TM run on RuHfK2O6 (space group Fm-3m) finished: spin polarization near the Fermi level = 45.42 %, maximum site-projected spin moment = 0.783 Bohr magnetons
DFT-HSE06 run on ZnCo4 (space group I4/m) finished: calculated band gap = 0.00 eV
r2SCAN+rVV10 with HSE06 band edges run on sulvanite Cu3NbTe4 (space group P-43m), Te vacancy, in the growth that favours it most finished: formation energy at the VBM for charge state +2 = 2.92 eV, formation energy at the VBM for charge state +1 = 2.62 eV, formation energy at the VBM for charge state 0 = 3.34 eV, formation energy at the VBM for charge state -1 = 4.69 eV, formation energy at the VBM for charge state -2 = 6.71 eV
r2SCAN+rVV10 run on a-Si0.64Ca0.36O1.017N0.415 (remark: a learned potential made the glass) finished: ⟨Z*⟩ of Ca = 2.39 e, ⟨Z*⟩ of N = -2.18 e, ⟨Z*⟩ of O = -1.88 e, ⟨Z*⟩ of Si = 3.05 e
r2SCAN+U run on NpNaRb2Br6 (space group P2_1/c) finished: depth of the opposite-spin VBM below the overall VBM = 1.61 eV, opposite-spin CBM relative to the overall CBM = 0.80 eV
DFT-r2SCAN run on Ga6Cs2Ge3Te14 (space group P-3m1) finished: Eg (r2SCAN, no SOC) = 0.66 eV
r2SCAN+rVV10 run on C14H16N4S2Si (space group P-1) finished: dNN(H–C) = 1.08 Å, distance between nearest carbon atoms = 1.35 Å, dNN(N–C) = 1.36 Å, dNN(H–Si) = 1.46 Å, dNN(C–S) = 1.68 Å
r2SCAN+rVV10 run on BaSn6Te8 (space group P-3) finished: volume per atom = 33.8 A^3/atom
DFT-r2SCAN run on Zn3Ir2La2 (space group C2/m) finished: bulk modulus B0 = 98 GPa
DFT-r2SCAN run on Al2Ba5Si7 (space group C2/m) finished: Ba-5d N(EF) per eV per Ba atom = 0.48, Al-3p N(EF) per eV per Al atom = 0.23, Si-3p N(EF) per eV per Si atom = 0.21
r2SCAN+rVV10 run on Ta4BTe4 (space group Pbam) finished: distance between nearest boron atoms = 2.10 Å, dNN(Ta–B) = 2.41 Å, dNN(Ta–Te) = 2.81 Å
DFT-r2SCAN run on Ti3GeO (space group Cmcm) finished: density of states at the Fermi level = 0.46 per eV per atom
PET-MAD-S 1.6 (machine-learned potential) run on Zn5CdS4Te2 (space group Cm) finished: lowest zone-center optical phonon frequency (negative if imaginary) = 47.05 cm-1
DFT-r2SCAN run on TiZr3Ba4O12 (space group I4mm) (remark: has imaginary modes; without LO-TO splitting) finished: highest Γ-point phonon frequency = 792 cm-1
r2SCAN+SOC run on ZrRhAl5 (space group P4/mmm), neutral Rh interstitial, 28-atom cell finished: electronic DOS in a window of about ±0.4 eV centered on the Fermi energy = 0.276 states/eV per atom
DFT-r2SCAN run on TiZn6O8 (space group Fm-3m) finished: low-frequency dielectric constant = 25.6
DFT-r2SCAN run on Ru5Zr4Mg (space group P4/mmm) finished: avg. Bader charge (Mg) = 1.57 e, avg. Bader charge (Zr) = 1.54 e, avg. Bader charge (Ru) = -1.55 e
r2SCAN with HSE06 band edges run on VNi3 deposited on AlGaN2 (10-10) (remark: this method failed its lab check) finished: Schottky barrier height for electrons = 1.57 eV, Schottky barrier height for holes = 2.61 eV
DFT-HSE06 run on cuprite (Cu2O), Zn substituting for Cu (Zn_Cu) finished: (+/0) level relative to the valence band maximum = 1.38 eV, (+/0) level's depth below the conduction band minimum = 0.65 eV, (0/−) level relative to the valence band maximum = 2.01 eV, (0/−) level's depth below the conduction band minimum = 0.02 eV
r2SCAN+rVV10 run on TbCsTe2 (space group P6_3/mmc) (remark: 4f levels left out) finished: distance to the convex hull = 0.0 meV atom⁻¹, density = 5.84 g/cm3, E_form (SOC) = -1.658 eV atom⁻¹
r2SCAN+rVV10 run on F-43m AlSb(100) on Fm-3m SrSe(100) finished: ideal work of separation = 0.719 J m⁻², shortest interatomic distance across the interface = 2.52 Å, potential step due to the interface dipole = 2.09 eV
r2SCAN+U run on Sr2CoTeO6 (space group P21/c) finished: ΔHf = -2.24 eV atom⁻¹
r2SCAN with HSE06 band edges run on Ta6Sr3Si4O26 (space group P-62m), Sm substituting for Sr (Sm_Sr), at the allowed chemical potentials that minimize its formation energy finished: formation energy at the VBM for charge state +1 = -3.05 eV, formation energy at the VBM for charge state 0 = 1.65 eV
DFT-HSE06 run on Ag3Na3Sb2 (space group R-3m) finished: calculated band gap = 0.65 eV
r2SCAN+rVV10 run on UCs5Se5 (space group C2/m) finished: distance to the convex hull = 65 meV atom⁻¹, E_coh = 3.51 eV atom⁻¹, density = 5.00 g/cm3, E_form (SOC) = -1.387 eV atom⁻¹
r2SCAN+rVV10 run on Y3Ba2S6 (space group C2/m) finished: elastic modulus c11 = 103 GPa, elastic modulus c12 = 30.3 GPa, elastic modulus c13 = 38.2 GPa, elastic modulus c22 = 103 GPa, elastic modulus c23 = 38.4 GPa, elastic modulus c33 = 102 GPa
DFT-r2SCAN run on NaLaC2O6 (space group Pmc2_1) finished: elastic modulus c11 = 170 GPa, elastic modulus c12 = 29.2 GPa, elastic modulus c13 = 59.0 GPa, elastic modulus c22 = 131 GPa, elastic modulus c23 = 55.3 GPa, elastic modulus c33 = 105 GPa
r2SCAN and r2SCAN+rVV10 run on Bi2S3 (space group R-3m) finished: low-frequency dielectric constant = 54.3 [observed: Bi2S3 (Pnma): static permittivity 100 (single crystal)]
DFT-r2SCAN run on NbMoPt4 (space group Pmmm) finished: volume per atom = 15.5 A^3/atom
DFT-r2SCAN run on CdHf2N (space group Cmcm) finished: lowest zone-center optical phonon frequency (negative if imaginary) = 59.08 cm-1
DFT-r2SCAN run on Ga3IrCa3Ge2 (space group P-62m) finished: density of states at the Fermi level with spin-orbit coupling = 0.62 per eV per atom
DFT-PBEsol run on hexagonal ZnS, shear strain of +6.75% between the [1-100] and [0001] directions finished: lowest zone-center optical phonon frequency (negative if imaginary) = 68.62 cm-1